Calculated properties

formula & space group & theory & remark & result \\
\hline
rutile vanadium(IV) oxide & P42/mnm & PBEsol & - & cell volume (6 atoms) 57.84 Å³ \\
InGaAl2P4 & P-42m & PET-OMAD-S (machine-learned potential) & - & cell volume 172.1 Å³; number of formula units Z 1 \\
intermetallic Ti2WIn & P4/mmm & optB88-vdW & - & cell volume 69.90 Å³; number of formula units Z 1 \\
Rb2ZnCl2Br2 & I4/mmm & HSE06 & - & cell volume 434.0 Å³; number of formula units Z 2 \\
In3PAsSb & Imm2 & PBE & - & cell volume 368.2 Å³; number of atoms in the cell 12 \\
GaSCl & P21/m & HSE06+D3 & - & cell volume 154.3 Å³; number of atoms in the cell 6 \\
lithium manganese oxide (Li5Mn4O10) & P1 & r2SCAN+U & - & cell volume (Z = 1) 167.4 Å³; volume per atom 8.810 Å³ \\
intermetallic Ti3Mo2Cu & P4/mmm & LDA & - & cell volume 87.15 Å³; number of atoms in the cell 6 \\
LaCoPb2 & Cmcm & PBEsol & - & cell volume 392.3 Å³; number of formula units Z 4 \\
titanium platinum tin silicide (Ti3Pt3SnSi2) & Imm2 & PBEsol & - & cell volume (18 atoms) 315.5 Å³ \\
boron nitride (BN) & Fmm2 & GFN1-xTB (tight binding) & - & cell volume 74.29 Å³; number of atoms in the cell 8; volume per atom 9.286 Å³ \\
intermetallic Ba4GaSn3 & Pmm2 & r2SCAN & - & cell volume 312.3 Å³; number of atoms in the cell 8; volume per atom 39.04 Å³ \\
silver bismuth fluoride (AgBiF4) & I41/amd & PBEsol+D3 & - & cell volume (Z = 4) 359.9 Å³ \\
intermetallic TiRuCu & Cmcm & r2SCAN & - & cell volume (Z = 4) 162.9 Å³ \\
niobium oxide trichloride (NbOCl3) & P42/mnm & r2SCAN+D3(BJ) & - & cell volume (20 atoms) 452.3 Å³ \\
scandium zirconium aluminum nitride (ScZr2AlN) & P4/mmm & r2SCAN & - & cell volume (5 atoms) 86.90 Å³; volume per atom 17.38 Å³ \\
Be4Te3O & P-43m & r2SCANh & - & cell volume 141.2 Å³; number of formula units Z 1; volume per atom 17.64 Å³ \\
Cd3ZnSe4 & P-43m & Stillinger-Weber (force field) & - & cell volume 211.2 Å³; number of formula units Z 1 \\
Hg5S2Se3 & Imm2 & PBEsol+D3 & - & cell volume (20 atoms) 533.1 Å³ \\
Fe4P2O11 & P-1 & PBEsol & not the ground state & cell volume (17 atoms) 177.8 Å³ \\
Pt2SiGe & Pmc21 & PBE & - & cell volume (8 atoms) 129.3 Å³; volume per atom 16.16 Å³ \\
indium aluminum nitride (InAl3N4) & P3m1 & r2SCAN & - & cell volume 93.01 Å³; number of formula units Z 1; volume per atom 11.63 Å³ \\
intermetallic V5Ag7 & C2/m & PBEsol & - & cell volume (24 atoms) 370.4 Å³ \\
Sc4Zn2InGa & R-3m & r2SCAN & - & cell volume (hexagonal axes) 466.6 Å³; number of atoms in the cell 24 \\